Simulation summary

Ga6GeTe10 [C2] by r2SCAN+rVV10 shifted to the HSE06 gap => zero-frequency electronic refractive index 3.15, ε_∞ 9.92, optical constant n at 589 nm 3.77, birefringence Δn at long wavelengths 0.066, birefringence at a wavelength of 589 nm 0.094, direct absorption edge (α = 1 μm⁻¹) 1.71 eV
Li3MgNi3O8 [P1] by r2SCAN+U shifted to the HSE06 gap => zero-frequency electronic refractive index 2.46, ε_∞ 6.06, optical constant n at 589 nm 2.74, birefringence Δn at long wavelengths 0.345, birefringence at a wavelength of 589 nm 0.425, direct absorption edge (α = 1 μm⁻¹) 2.20 eV
C2H12GaN2O11P3 [Cc] by r2SCAN+rVV10 shifted to the HSE06 gap => zero-frequency electronic refractive index 1.57, ε_∞ 2.47, optical constant n at 589 nm 1.58, birefringence Δn at long wavelengths 0.015, birefringence at a wavelength of 589 nm 0.015, V-number 83
CsF12In3Tl2 [R-3m] by r2SCAN shifted to the HSE06 gap => zero-frequency electronic refractive index 1.56, ε_∞ 2.43, optical constant n at 589 nm 1.58, birefringence Δn at long wavelengths 0.029, birefringence at a wavelength of 589 nm 0.031, V-number 39
F7KPb2Rb2 [C2/m] by r2SCAN shifted to the HSE06 gap + spin-orbit coupling => zero-frequency electronic refractive index 1.60, ε_∞ 2.57, optical constant n at 589 nm 1.63, birefringence Δn at long wavelengths 0.014, birefringence at a wavelength of 589 nm 0.016, V-number 29
BS4Tl3 [C2] by r2SCAN+rVV10 shifted to the HSE06 gap => zero-frequency electronic refractive index 2.86, ε_∞ 8.16, optical constant n at 589 nm 3.39, birefringence Δn at long wavelengths 0.330, birefringence at a wavelength of 589 nm 0.321, direct absorption edge (α = 1 μm⁻¹) 2.28 eV
F9O3Ti4 [C2] by r2SCAN+U shifted to the HSE06 gap => zero-frequency electronic refractive index 2.16, ε_∞ 4.67, birefringence Δn at long wavelengths 0.610, birefringence at a wavelength of 589 nm 0.643, direct absorption edge (α = 1 μm⁻¹) 1.29 eV
YIn4Br7 [C2/m] by r2SCAN+rVV10 shifted to the HSE06 gap => zero-frequency electronic refractive index 2.23, ε_∞ 4.99, optical constant n at 589 nm 2.40, birefringence Δn at long wavelengths 0.128, birefringence at a wavelength of 589 nm 0.218, V-number 8.6
Au3P11 [Cm] by r2SCAN shifted to the HSE06 gap => zero-frequency electronic refractive index 3.61, ε_∞ 13.0, optical constant n at 589 nm 4.83, birefringence Δn at long wavelengths 0.078, birefringence at a wavelength of 589 nm 0.327, direct absorption edge (α = 1 μm⁻¹) 1.74 eV
MnO2Zn [I-42d] by r2SCAN+U shifted to the HSE06 gap => zero-frequency electronic refractive index 1.99, ε_∞ 3.96, optical constant n at 589 nm 2.17, birefringence Δn at long wavelengths 0.002, birefringence at a wavelength of 589 nm 0.028, direct absorption edge (α = 1 μm⁻¹) 2.19 eV
CrO6TbTe [P-31c] by r2SCAN+U shifted to the HSE06 gap => zero-frequency electronic refractive index 1.94, ε_∞ 3.75, optical constant n at 589 nm 1.97, birefringence Δn at long wavelengths 0.080, birefringence at a wavelength of 589 nm 0.089, V-number 40
S2Sb2Se [C2/m] by r2SCAN+rVV10 shifted to the HSE06 gap => zero-frequency electronic refractive index 3.42, ε_∞ 11.7, optical constant n at 589 nm 4.18, birefringence Δn at long wavelengths 0.690, birefringence at a wavelength of 589 nm 1.300, direct absorption edge (α = 1 μm⁻¹) 1.50 eV
Ba3Bi2N2Sr3 [P63/mmc] by r2SCAN shifted to the HSE06 gap + spin-orbit coupling => zero-frequency electronic refractive index 3.04, ε_∞ 9.26, optical constant n at 589 nm 3.40, birefringence Δn at long wavelengths 0.033, birefringence at a wavelength of 589 nm 0.009, direct absorption edge (α = 1 μm⁻¹) 1.14 eV
AgCdCl5Cs2 [Cmc21] by r2SCAN+rVV10 shifted to the HSE06 gap => zero-frequency electronic refractive index 1.73, ε_∞ 2.98, optical constant n at 589 nm 1.75, birefringence Δn at long wavelengths 0.016, birefringence at a wavelength of 589 nm 0.017, V-number 39
RbHgRu2O8 [C2/m] by r2SCAN shifted to the HSE06 gap => zero-frequency electronic refractive index 3.62, ε_∞ 13.1, optical constant n at 589 nm 1.62, birefringence Δn at long wavelengths 1.246, birefringence at a wavelength of 589 nm 0.532, direct absorption edge (α = 1 μm⁻¹) 0.55 eV
Bi2CoO6Sn [P21/c] by r2SCAN+U shifted to the HSE06 gap => zero-frequency electronic refractive index 2.36, ε_∞ 5.58, optical constant n at 589 nm 2.46, birefringence Δn at long wavelengths 0.040, birefringence at a wavelength of 589 nm 0.045, V-number 19